First-principles data

Sr<sub>6</sub>Zn<sub>2</sub>Bi (No. 71)
functional: r²SCAN
Sr 4d projected DOS at the Fermi level (states/eV per Sr atom): 0.58
Zn 3d projected DOS at the Fermi level (states/eV per Zn atom): 0.004
Bi 6s projected DOS at the Fermi level (states/eV per Bi atom): 0.020
Bi 6p projected DOS at the Fermi level (states/eV per Bi atom): 0.15

CaPtGaAl2 (I4mm)
functional: GGA-PBEsol
lowest zone-center optical phonon frequency (negative if imaginary): 99.99 cm-1
phonon-limited basal-plane resistivity at 300 K: 12.84 μΩ·cm
c-axis ρ<sub>e</sub>-ph at 300 K: 11.65 μΩ·cm
electron-phonon coupling strength λ: 0.368
electron mean free path at 300 K: 10.06 nm

TiSi<sub>3</sub>C<sub>4</sub> (No. 38)
functional: GGA-PBEsol
lowest zone-center optical phonon frequency (negative if imaginary): 184.9 cm-1
mean clamped-ion dielectric constant: 10.37
isotropically averaged refractive index n(λ → ∞): 3.220

Zr2TiTe6 (C2/m), (10-1) surface, ending in Te over Ti
functional: r2SCAN+rVV10
electron work function: 5.15 eV

Ag<sub>5</sub>(PO<sub>4</sub>)Te (No. 129), p-type carriers
functional: r2SCAN+SOC
remark: The undoped crystal's own electrons and holes change the coefficient by 10 μV/K or more up to 10¹⁹ per cm³ at 900 K, and the second set's often at heavier doping and lower temperature too. Those values hang on the gap, and on giving electrons and holes the same relaxation time. r2SCAN usually makes a gap too narrow. HSE06 gives these bands a gap of 1.37 eV
Seebeck coefficient at 600 K and a carrier concentration of 1e+18 cm⁻³: 651 μV K⁻¹
Seebeck coefficient at 600 K and a carrier concentration of 1e+19 cm⁻³: 458 μV K⁻¹
Seebeck coefficient at 600 K and a carrier concentration of 1e+20 cm⁻³: 266 μV K⁻¹
Seebeck coefficient at 600 K and a carrier concentration of 1e+21 cm⁻³: 108 μV K⁻¹

Y<sub>5</sub>HfN<sub>6</sub> (No. 12)
functional: r²SCAN
shear modulus: 140 GPa
Young's modulus E: 335 GPa

Y<sub>4</sub>Co (No. 43)
functional: r²SCAN
bulk elastic modulus: 42 GPa

Ni<sub>3</sub>PdIn<sub>8</sub> (No. 221)
functional: SCAN
remark: doubtful: it includes the strain energy of another functional's geometry
formation energy from the elements: -0.26 eV/atom

Ca<sub>15</sub>Ru(O<sub>2</sub>)<sub>16</sub> (No. 139)
functional: HSE
calculated electronic band gap: 2.90 eV

C10H4N2S2 (P-1)
functional: GLLB-SC
electron effective mass: 2.64 m_e

Cu<sub>4</sub>Ge (No. 74)
functional: r²SCAN
plasma energy ħω_p: 6.37 eV
rms electron group velocity at E<sub>F</sub>: 8.22 ×10⁵ m/s
ρ·λ: 10.6 ×10⁻¹⁶ Ω m²
smallest principal plasma frequency: 5.88 eV
ω<sub>p</sub>,max: 6.90 eV
best-axis ρλ: 9.18 ×10⁻¹⁶ Ω m²

C<sub>16</sub>H<sub>4</sub>AgCl<sub>4</sub>N<sub>8</sub> (No. 88)
functional: r2SCAN+rVV10
H 1s orbital occupancy per atom: 0.6
hydrogen 1s band centre (filled states only, Fermi level at zero): -6.67 eV
Cl 3p orbital occupancy per atom: 5.0
chlorine 3p band centre (filled states only, Fermi level at zero): -3.83 eV